First-principles data

triclinic Ir3WV (P-1, #2) was studied in r2SCAN meta-GGA, where its number of 3d electrons per vanadium atom in filled states equals 3.8, its mean energy of the filled vanadium 3d states measured from the Fermi level equals -2.21 eV, its number of 5d electrons per tungsten atom in filled states equals 4.9, its mean energy of the filled tungsten 5d states measured from the Fermi level equals -3.41 eV, its number of 5d electrons per iridium atom in filled states equals 7.9 and its mean energy of the filled iridium 5d states measured from the Fermi level equals -3.67 eV. Within r²SCAN+U+rVV10, monoclinic VIBr (P2_1/m, #11) is found to have an energy above the ground-state hull of 13 meV per atom, a ρ_calc of 4.84 g/cm3 and a formation energy per atom including spin-orbit coupling of -0.967 eV per atom. Cs2Hf2O5 (C2/m) was studied in r2SCAN meta-GGA, where its valence-band separation Ev1 − Ev2 equals 0.09 eV. hexagonal Ir2FeRe3 (P-6m2, #187) was studied in r2SCAN meta-GGA, where its calculated band gap Eg equals 0.00 eV. Within r²SCAN+rVV10, Cs3Ge2Br7 (I4/mmm) is found to have an average QTAIM charge of Cs of 0.86 e, an average QTAIM charge of Ge of 0.99 e and an average QTAIM charge of Br of -0.65 e. A substitutional Si impurity at the vanadium site (Si_V) in monoclinic VGaO4 (C2/m, #12) was studied in r²SCAN with HSE06 band edges, where its acceptor ionization energy (0/1-) equals 1.35 eV and its (0/1-) defect level below the bottom of the conduction band equals 2.36 eV. monoclinic Ag2Y3KSe6 (C2/m, #12) was studied in r²SCAN+rVV10, where its mean atoms-in-molecules (AIM) basin volume for K equals 18.7 Å3, its mean atoms-in-molecules (AIM) basin volume for Ag equals 21.8 Å3, its mean atoms-in-molecules (AIM) basin volume for Y equals 15.2 Å3 and its mean atoms-in-molecules (AIM) basin volume for Se equals 33.4 Å3. monoclinic NiN2H6Br2 (C2/m, #12) was studied in r²SCAN+U+rVV10, where its average electron effective mass equals 3.70 m_0. Within r²SCAN+rVV10, NaAu2Sb2 (C2/m) is found to have a Vzz(Na) of -0.28 ×10²¹ V/m², an asymmetry parameter η of the Na EFG tensor of 0.45, a size of the Na NMR quadrupolar coupling CQ of 0.700 MHz, a max. NQR freq. (Na) of 0.361 MHz, a Vzz(Sb) of 12.8 ×10²¹ V/m² and an asymmetry parameter η of the Sb EFG tensor of 0.52. rhombohedral Pt6Sr2SiP (R-3m, #166) was studied in r2SCAN meta-GGA, where its shear modulus G equals 37.9 GPa, its Young modulus equals 104 GPa, its transverse contraction ratio equals 0.37, its ρ_calc equals 11.8 g/cm3, its bulk modulus under hydrostatic loading equals 137 GPa and its AU equals 0.54. triclinic Fe3IBr7 (P1, #1) was studied in r²SCAN+U+rVV10 shifted to the HSE06 gap, where its calculated onset energy in excess of the band gap Eg equals 0.06 eV, its direct-transition absorption onset at α = 10 × 10⁴ cm⁻¹ equals 2.18 eV, its absorption coefficient at 589 nm from direct transitions equals 7.1 per μm and its theoretical maximum power conversion efficiency of a 0.5 μm thick solar cell from direct absorption equals 25.7 %. Within r²SCAN+rVV10, the 121Sb Mössbauer resonance in monoclinic La6SbP3S2 (C2/m, #12) is found to have a Sb Mössbauer shift δ (w.r.t. InSb) of 0.93 mm/s, an e²qQ for Sb of -0.70 mm/s, a Vzz(Sb) of 1.60 ×10²¹ V/m² and an asymmetry parameter η of the Sb EFG tensor of 0.95. orthorhombic RhW3B3 (Cmcm, #63) was studied in r2SCAN meta-GGA, where its shear modulus G equals 185 GPa, its Young modulus equals 470 GPa, its transverse contraction ratio equals 0.27, its ρ_calc equals 14.9 g/cm3, its bulk modulus under hydrostatic loading equals 344 GPa and its AU equals 0.27. tetragonal Rh2HfSr (P4/mmm, #123) was studied in r2SCAN meta-GGA, where its CIELAB lightness L* equals 73, its CIELAB red-green coordinate a* equals 2, its b* value equals 5 and its C* value in CIELAB color space equals 5. Within r2SCAN meta-GGA, the (110) surface of Mg2NiPt (Fm-3m) is found to have a specific surface energy of 1.38 J/m². Within r²SCAN+U+rVV10, monoclinic FeTlCsBr4 (P2_1/m, #11) is found to have a hole effective mass at 2 degrees from the direction perpendicular to the ab plane of 20 m_0. tetragonal ZnAuSc2 (P4/mmm, #123) was studied in r2SCAN meta-GGA, where its elastic stiffness constant C11 equals 140 GPa, its elastic stiffness constant C12 equals 83.7 GPa, its elastic stiffness constant C13 equals 70.0 GPa, its elastic stiffness constant C33 equals 147 GPa, its elastic stiffness constant C44 equals 65.4 GPa and its elastic stiffness constant C66 equals 69.1 GPa. cubic Ni (Fm-3m, #225) (+0.5% biaxial strain in the (110) plane) was studied in ADP (force field), where its energy difference ΔE with respect to the unstrained lattice equals 0.610 meV per atom and its average in-plane stress (tensile positive) equals 1.782 GPa. Within DFT (PBEsol), rhombohedral Ir3S8 (R-3, #148) is found to have a magnetic moment per atom of 0.00 μB per atom. Within r2SCAN meta-GGA, orthorhombic Ga3ZnTi2 (Cmmm, #65) is found to have an ωp of 4.5 eV, an rms Fermi velocity of 0.52 ×10⁶ m/s, a spin-summed Fermi-level DOS of 0.42 per eV per atom, an electron–phonon coupling constant λ of 0.25, an electron–phonon transport coupling constant λtr of 0.27 and a λtr-weighted median phonon energy of 22 meV. Within r2SCAN meta-GGA, orthorhombic InSc4S2 (Cmcm, #63) is found to have a bulk resistivity times mean free path along the axis where the product is largest of 46.3 ×10⁻¹⁶ Ω m². Within r2SCAN meta-GGA, LiAlSi3C4 (Pmn21) is found to have a shear modulus G of 169 GPa and a Young modulus of 393 GPa. Within r2SCAN meta-GGA, rhombohedral TaLi7O6 (R3, #146) is found to have a volume per atom of 9.1 Å³/atom. tetragonal NbGaO4 (I4_1md, #109) was studied in HSE06 hybrid DFT, where its calculated band gap Eg equals 3.45 eV. The (100) surface of SrTm2O4 (Pnma) (ending in half a plane of Sr over O, from the bulk band edges) was studied in r2SCAN meta-GGA (remark: 4f levels left out), where its VBM depth below vacuum equals 3.64 eV. a-Te-In (13 at.% In, balance Te) was studied in r²SCAN+rVV10, where its volumetric mass density equals 5.784 g/cm3, its Young modulus equals 20.398 GPa, its average number of nearest neighbors per atom equals 2.698 and its average bond length d_avg equals 2.866 angstrom. monoclinic Al4Y2Ca2O11 (Cm, #8) was studied in Boltzmann equation in r²SCAN, where its wave-like tunneling fraction of the lattice thermal conductivity at room temperature from the Boltzmann transport equation with r2SCAN equals 32.60 %, its ratio of largest to smallest principal lattice thermal conductivity at room temperature from the phonon Boltzmann equation at the r²SCAN level equals 1.19, its smallest eigenvalue of the κL tensor at room temperature (r2SCAN-BTE) equals 2.67 W m⁻¹ K⁻¹, its mean phonon Γ/ω at room temperature (r2SCAN BTE) equals 4.36 % and its avg. lattice thermal conductivity (LTC) at room temperature with the r2SCAN meta-GGA equals 2.94 W m⁻¹ K⁻¹. GaAs (110) (F-43m) with a ZnGeAs2 (110) (I-42d) overlayer was studied in r²SCAN+rVV10 with HSE06 band edges (remark: not checked against measurements), where its valence band offset of ZnGeAs2 with respect to GaAs equals 0.09 eV and its conduction band offset of ZnGeAs2 with respect to GaAs equals -0.20 eV. Within r2SCAN meta-GGA, hexagonal AlNb2ZrB8 (P6/mmm, #191) is found to have a size of the Nb NMR quadrupolar coupling CQ of 24.5 MHz, a max. NQR freq. (Nb) of 4.08 MHz, a Vzz(Al) of 0.84 ×10²¹ V/m², an asymmetry parameter η of the Al EFG tensor of 0.00, a size of the Al NMR quadrupolar coupling CQ of 2.98 MHz and a max. NQR freq. (Al) of 0.894 MHz. tetragonal ScYSbAsO8 (I-4m2, #119) was studied in DFT (PBEsol), where its average electronic part of the relative permittivity equals 4.147, its mean long-wavelength refractive index equals 2.037 and its birefringence (ne − no) equals 0.148. Na (110) on top of ThO2 (111) was studied in r²SCAN+rVV10 (remark: this method failed a lab check: a work of adhesion's change between two substrates), where its work of separation equals 0.47 J/m², its min(W_sep, 2γ_metal) equals 0.47 J/m² and its contact angle θ equals 38 degrees. 4H SiC (11-20) with a Zr2Ni (101) (I4/mcm) overlayer was studied in r²SCAN+rVV10 with HSE06 band edges (remark: this method failed a lab check: a barrier's change between two metals on one substrate), where its electron injection barrier equals 1.48 eV and its hole injection barrier equals 1.66 eV.